Computed values

compound & space group & method & remark & net moment [μB/formula unit] \\
\hline
alpha-germanium monotelluride & - & HSEsol & - & 0.00 \\
Pt3Y7 & P63mc & r²SCAN & - & 2.51 \\
CrTiCN & R3m & LDA & not the ground state & 0.54 \\
Si2Te & P2/c & optB86b-vdW & - & 0.00 \\
silver pyrotungstate (Ag2W2O7) & Fd-3m & r2SCAN+U & - & 0.00 \\
PbSr2BaO & P4/mmm & r2SCAN+rVV10 & - & 0.00 \\
FeTiSr2O6 & P4/mmm & WC & - & 3.35 \\
V2F5 & P-1 & r2SCAN+U & - & 5.00 \\
Cd2Rb2Si2O7 & P-31m & r²SCAN & - & 0.00 \\
Cd(CN)2 & C2/m & r²SCAN & - & 0.00 \\
BiSb2Se5 & C2/m & r2SCAN+rVV10 & - & 0.00 \\
Zn2YbSb2 & P-3m1 & r²SCAN & - & 0.00 \\
Ti2Hf2N5 & Cmcm & r²SCAN & - & 0.00 \\
Hg2Tb & P6/mmm & r2SCAN+D4 & 4f moments left out; the magnetic order is undecided & 0.22 \\
AlCo2Ti & P4/mmm & rSCAN & another spin order may be lower & 1.02 \\
chromium mononitride (CrN) & P63/mmc & r²SCAN & - & 0.00 \\
RuCu2O4 & P41 & r²SCAN & - & 0.00 \\
Fe2Pd6Au & Fmmm & GGA-PBEsol & another spin order may be lower & 8.03 \\
GaCrAg2F8 & Cmmm & HISS & - & 3.0 \\
NiCo2Fe3Ge3 & Amm2 & r2SCAN+rVV10 & another spin order may be lower & 9.14 \\
CrFePt6 & P4/mmm & PBEsol+SOC & other calculations of this phase find no net moment & 6.92 \\
YIr2Be2 & I4/mmm & r²SCAN & - & 0.00 \\
AlInTe2 & R3m & r2SCAN+rVV10 & - & 0.00 \\
AlScSe3 & Cmc21 & rev-vdW-DF2 & - & 0.00 \\